time-dependent r2SCAN run on Ca2GdRuO6 (calcium gadolinium ruthenium oxide) (#14) finished: main EELS peak energy (TDDFT) = 36.7 eV
time-dependent r2SCAN run on Ce4C2Cl5 (Immm) finished: main EELS peak energy (TDDFT) = 28.3 eV